Computed values

Q: What does GLLB-SC give for MgPb2SnSe4 (magnesium lead tin selenide) (space group C2/m, #12)?
A: The mean electron effective mass is 0.24 electron masses.

Q: What does PET-OMat-S (machine-learned potential) give for the (101) surface of Sc5Zn4Al (space group P4/mmm) (13.0 Å film)?
A: The surface energy is 1.4 J/m².

Task: estimate the r2SCAN + spin-orbit coupling result for hole-type charge carriers in Cl1 Hg2 P3 (space group C2/c, #15).
Answer: Seebeck coefficient at 600 K (doping 1e+18 per cm³) 602 μV/K, Seebeck coefficient at 600 K (doping 1e+19 per cm³) 405 μV/K, Seebeck coefficient at 600 K (doping 1e+20 per cm³) 217 μV/K and Seebeck coefficient at 600 K (doping 1e+21 per cm³) 86 μV/K

Task: estimate the r2SCAN+rVV10 result for bismuth antimonide (BiSb) (space group R3m, #160).
Answer: states at the Fermi level 0.021 per eV per atom